DFT results

optB86b-vdW predicts that ZnBe2S3 in Cc, no. 9 has a hole conductivity effective mass (directional harmonic mean) of 0.477 m_0 and a median energy of optical transitions of 6.886 eV.
r²SCAN+rVV10 predicts that C14H9N3O3 in P2_1, no. 4 has a heat of formation of -0.04 eV/atom.